At the r2SCAN level, K3Li2Ba3Al4O2(BO3)6F (P-62c) shows a K 3p orbital occupancy per atom of 6.0, an occupied K 3p band center relative to the valence band maximum of -11.88 eV, a Ba 5p orbital occupancy per atom of 5.9, an occupied Ba 5p band center relative to the valence band maximum of -10.23 eV, an Al 3p orbital occupancy per atom of 0.8 and an occupied Al 3p band center relative to the valence band maximum of -3.84 eV.
According to r2SCAN+SOC, p-type conduction in SiSe2 (P21/c) has a Seebeck coefficient (1e+18 cm⁻³ doping, 600 K) of 774 μV/K, a Seebeck coefficient (1e+19 cm⁻³ doping, 600 K) of 575 μV/K, a Seebeck coefficient (1e+20 cm⁻³ doping, 600 K) of 377 μV/K and a Seebeck coefficient (1e+21 cm⁻³ doping, 600 K) of 179 μV/K.
According to HSE06, TaBAsO (P4/nmm) (lattice parameters set to VBAsO values) has a mean density of states in a window of roughly ±0.2 eV centred on E_F of 0.414 states/eV per atom.
According to r2SCAN+U, the (10-1) surface of CoB2S4O16 (P21/c) (ending in O (out of 3 O) over O, S, half a plane of O, O, S, BO, 2 O (out of 3 O) and Co) has a site-projected magnetic moment of the outermost Co atoms of 2.56 μB.
At the r2SCAN level, a P vacancy in zinc-blende GaP (remark: v_P(-3) can rearrange into a lower defect; v_P can rearrange into a lower defect; a lower state of v_P(-3) may be missing) shows an E(-1/-3) - E_VBM of 1.74 eV.
According to r2SCAN, Y2Cu2B2CN (P4mm) has a volume-normalized absorption cross section of a small nanosphere in water (400–700 nm) of 27 μm²/μm³ and a volume-normalized absorption cross section of a small nanosphere in water (700–1350 nm) of 7.3 μm²/μm³.
According to HSE06, Zr2IrNi3 (R-3m) has a bulk modulus of 200 GPa.
According to HSE06, Ca2Pd3Sb (R-3m) has a mean density of states in a window of roughly ±0.2 eV centred on E_F of 0.456 states/eV per atom.
At the G₀W₀@r2SCAN level, B2P2O7F2 (P3) shows a computed smallest direct gap from G0W0 with spin-orbit coupling of 11.00 eV and a computed energy difference between the lowest direct and fundamental quasiparticle gaps (G₀W₀ including spin–orbit coupling) of 0.00 eV.
According to r2SCAN+rVV10, K3Pr2TmTe6 (C2/m) has an electron effective mass along the a axis of 0.43 m_e, a conduction-band effective mass along b of 0.44 m_e and a conduction-band effective mass normal to the (001) plane of 0.74 m_e.
According to r2SCAN, La7Rh5In6Ge3 (P-6) has an unscreened plasma frequency of 1.65 eV, a Fermi velocity v_F (rms) of 1.83 ×10⁵ m/s, a resistivity–mean free path product (ρλ) of 35.9 ×10⁻¹⁶ Ω m², a minimum plasma frequency of 1.24 eV, an ω_p,max of 2.25 eV and a ρ × λ (best axis) of 18.8 ×10⁻¹⁶ Ω m².
At the r2SCAN with HSE06 band edges level, Pt3Tc on amorphous Al2O3 (remark: a learned potential made the glass; doubtful) shows a p-type SBH of 3.268 eV.